Simulation summary

- SrIrPdGaSn (P4/nmm): r2SCAN bare plasma frequency ω$_{pl}$ 4.25 eV, root-mean-square Fermi velocity 5.63 ×10⁵ m/s, ρ$_0$ × λ 16.6 ×10⁻¹⁶ Ω m², minimum plasma frequency 3.27 eV, largest principal value of ω$_p$ 4.66 eV, ρ$_{0λ}$ along the best axis 14.0 ×10⁻¹⁶ Ω m²
- CuAu$_2$Zn (No. 123): r2SCAN bare plasma frequency ω$_{pl}$ 8.39 eV, root-mean-square Fermi velocity 11.9 ×10⁵ m/s, ρ$_0$ × λ 8.57 ×10⁻¹⁶ Ω m², minimum plasma frequency 7.48 eV, largest principal value of ω$_p$ 8.81 eV, ρ$_{0λ}$ along the best axis 7.94 ×10⁻¹⁶ Ω m²
- NiPt$_9$Ga$_2$ (No. 123): r2SCAN bare plasma frequency ω$_{pl}$ 3.82 eV, root-mean-square Fermi velocity 3.16 ×10⁵ m/s, ρ$_0$ × λ 11.6 ×10⁻¹⁶ Ω m², minimum plasma frequency 3.09 eV, largest principal value of ω$_p$ 4.13 eV, ρ$_{0λ}$ along the best axis 9.91 ×10⁻¹⁶ Ω m²
- Ba$_2$RhSbN (No. 123): r2SCAN+rVV10 bare plasma frequency ω$_{pl}$ 4.12 eV, root-mean-square Fermi velocity 6.66 ×10⁵ m/s, ρ$_0$ × λ 20.4 ×10⁻¹⁶ Ω m², minimum plasma frequency 1.74 eV, largest principal value of ω$_p$ 6.70 eV, ρ$_{0λ}$ along the best axis 8.18 ×10⁻¹⁶ Ω m²
- HfZrMoPd (No. 216): r2SCAN bare plasma frequency ω$_{pl}$ 3.69 eV, root-mean-square Fermi velocity 4.81 ×10⁵ m/s, ρ$_0$ × λ 18.1 ×10⁻¹⁶ Ω m²
- Ni$_6$GeSi (No. 123): r2SCAN bare plasma frequency ω$_{pl}$ 1.92 eV, root-mean-square Fermi velocity 1.62 ×10⁵ m/s, ρ$_0$ × λ 24.8 ×10⁻¹⁶ Ω m², minimum plasma frequency 1.92 eV, largest principal value of ω$_p$ 1.93 eV, ρ$_{0λ}$ along the best axis 24.7 ×10⁻¹⁶ Ω m²
- SrMg$_{11}$Pt (No. 12): r2SCAN bare plasma frequency ω$_{pl}$ 4.63 eV, root-mean-square Fermi velocity 5.94 ×10⁵ m/s, ρ$_0$ × λ 15.0 ×10⁻¹⁶ Ω m², minimum plasma frequency 4.37 eV, largest principal value of ω$_p$ 4.81 eV, ρ$_{0λ}$ along the best axis 13.9 ×10⁻¹⁶ Ω m²
- Pd6Au3Te (P21/m): r2SCAN bare plasma frequency ω$_{pl}$ 3.26 eV, root-mean-square Fermi velocity 4.10 ×10⁵ m/s, ρ$_0$ × λ 20.6 ×10⁻¹⁶ Ω m², minimum plasma frequency 2.45 eV, largest principal value of ω$_p$ 3.73 eV, ρ$_{0λ}$ along the best axis 17.0 ×10⁻¹⁶ Ω m²
- Ti$_2$TaRh$_3$ (No. 10): r2SCAN bare plasma frequency ω$_{pl}$ 3.81 eV, root-mean-square Fermi velocity 3.13 ×10⁵ m/s, ρ$_0$ × λ 11.9 ×10⁻¹⁶ Ω m², minimum plasma frequency 3.19 eV, largest principal value of ω$_p$ 4.43 eV, ρ$_{0λ}$ along the best axis 9.19 ×10⁻¹⁶ Ω m²
- Ti2VAl (Fm-3m): r2SCAN bare plasma frequency ω$_{pl}$ 2.85 eV, root-mean-square Fermi velocity 3.09 ×10⁵ m/s, ρ$_0$ × λ 19.3 ×10⁻¹⁶ Ω m², spin polarization P of the electric current -35 %
- Sc4Nb2In3N3 (C2/c): r2SCAN bare plasma frequency ω$_{pl}$ 2.65 eV, root-mean-square Fermi velocity 4.29 ×10⁵ m/s, ρ$_0$ × λ 32.4 ×10⁻¹⁶ Ω m², minimum plasma frequency 1.08 eV, largest principal value of ω$_p$ 3.25 eV, ρ$_{0λ}$ along the best axis 22.2 ×10⁻¹⁶ Ω m²
- Sc$_2$RuAl$_3$ (No. 194): r2SCAN bare plasma frequency ω$_{pl}$ 2.35 eV, root-mean-square Fermi velocity 2.38 ×10⁵ m/s, ρ$_0$ × λ 24.1 ×10⁻¹⁶ Ω m², minimum plasma frequency 2.31 eV, largest principal value of ω$_p$ 2.42 eV, ρ$_{0λ}$ along the best axis 23.1 ×10⁻¹⁶ Ω m²
- Cr$_5$NiRh$_6$ (No. 71): r2SCAN bare plasma frequency ω$_{pl}$ 3.26 eV, root-mean-square Fermi velocity 2.72 ×10⁵ m/s, ρ$_0$ × λ 13.9 ×10⁻¹⁶ Ω m², minimum plasma frequency 2.91 eV, largest principal value of ω$_p$ 3.72 eV, ρ$_{0λ}$ along the best axis 10.9 ×10⁻¹⁶ Ω m²
- Sr$_3$In$_2$Sn$_2$ (No. 71): r2SCAN bare plasma frequency ω$_{pl}$ 2.40 eV, root-mean-square Fermi velocity 5.31 ×10⁵ m/s, ρ$_0$ × λ 46.7 ×10⁻¹⁶ Ω m², minimum plasma frequency 1.07 eV, largest principal value of ω$_p$ 2.93 eV, ρ$_{0λ}$ along the best axis 28.1 ×10⁻¹⁶ Ω m²
- ZrCoZn$_3$ (No. 11): r2SCAN bare plasma frequency ω$_{pl}$ 2.39 eV, root-mean-square Fermi velocity 2.58 ×10⁵ m/s, ρ$_0$ × λ 24.4 ×10⁻¹⁶ Ω m², minimum plasma frequency 2.15 eV, largest principal value of ω$_p$ 2.52 eV, ρ$_{0λ}$ along the best axis 22.7 ×10⁻¹⁶ Ω m²
- four-layer hexagonal BaRuO$_3$: r2SCAN bare plasma frequency ω$_{pl}$ 1.86 eV, root-mean-square Fermi velocity 2.26 ×10⁵ m/s, ρ$_0$ × λ 34.2 ×10⁻¹⁶ Ω m², minimum plasma frequency 0.95 eV, largest principal value of ω$_p$ 2.17 eV, ρ$_{0λ}$ along the best axis 26.0 ×10⁻¹⁶ Ω m²
- Y$_2$PtCu$_3$Ga$_4$ (No. 115): r2SCAN bare plasma frequency ω$_{pl}$ 5.26 eV, root-mean-square Fermi velocity 6.25 ×10⁵ m/s, ρ$_0$ × λ 11.5 ×10⁻¹⁶ Ω m², minimum plasma frequency 4.16 eV, largest principal value of ω$_p$ 5.74 eV, ρ$_{0λ}$ along the best axis 9.66 ×10⁻¹⁶ Ω m²
- La$_2$Pd$_4$ZnSn$_3$ (No. 115): r2SCAN bare plasma frequency ω$_{pl}$ 3.92 eV, root-mean-square Fermi velocity 4.84 ×10⁵ m/s, ρ$_0$ × λ 16.9 ×10⁻¹⁶ Ω m², minimum plasma frequency 3.33 eV, largest principal value of ω$_p$ 4.18 eV, ρ$_{0λ}$ along the best axis 14.4 ×10⁻¹⁶ Ω m²
- Hf2Mn3Si (C2/m): r2SCAN bare plasma frequency ω$_{pl}$ 3.14 eV, root-mean-square Fermi velocity 2.88 ×10⁵ m/s, ρ$_0$ × λ 15.8 ×10⁻¹⁶ Ω m², minimum plasma frequency 3.09 eV, largest principal value of ω$_p$ 3.21 eV, ρ$_{0λ}$ along the best axis 14.7 ×10⁻¹⁶ Ω m²
- YPd$_2$O$_4$ (No. 88): r2SCAN bare plasma frequency ω$_{pl}$ 2.73 eV, root-mean-square Fermi velocity 3.47 ×10⁵ m/s, ρ$_0$ × λ 26.9 ×10⁻¹⁶ Ω m², minimum plasma frequency 0.35 eV, largest principal value of ω$_p$ 3.34 eV, ρ$_{0λ}$ along the best axis 18.2 ×10⁻¹⁶ Ω m²
- CeNi$_5$ (No. 191): r2SCAN bare plasma frequency ω$_{pl}$ 3.42 eV, root-mean-square Fermi velocity 2.71 ×10⁵ m/s, ρ$_0$ × λ 12.9 ×10⁻¹⁶ Ω m², minimum plasma frequency 3.10 eV, largest principal value of ω$_p$ 3.99 eV, ρ$_{0λ}$ along the best axis 9.37 ×10⁻¹⁶ Ω m²
- Mn$_2$CoSi (No. 47): r2SCAN bare plasma frequency ω$_{pl}$ 3.60 eV, root-mean-square Fermi velocity 3.84 ×10⁵ m/s, ρ$_0$ × λ 15.4 ×10⁻¹⁶ Ω m², minimum plasma frequency 2.81 eV, largest principal value of ω$_p$ 4.51 eV, ρ$_{0λ}$ along the best axis 9.89 ×10⁻¹⁶ Ω m²
- ZrTi$_3$Se$_6$ (No. 148): r2SCAN bare plasma frequency ω$_{pl}$ 1.05 eV, root-mean-square Fermi velocity 1.48 ×10⁵ m/s, ρ$_0$ × λ 70.8 ×10⁻¹⁶ Ω m², minimum plasma frequency 1.05 eV, largest principal value of ω$_p$ 1.06 eV, ρ$_{0λ}$ along the best axis 70.3 ×10⁻¹⁶ Ω m²
- Mg$_{14}$GaBi (No. 38): r2SCAN bare plasma frequency ω$_{pl}$ 4.95 eV, root-mean-square Fermi velocity 7.67 ×10⁵ m/s, ρ$_0$ × λ 16.3 ×10⁻¹⁶ Ω m², minimum plasma frequency 4.85 eV, largest principal value of ω$_p$ 5.02 eV, ρ$_{0λ}$ along the best axis 15.9 ×10⁻¹⁶ Ω m²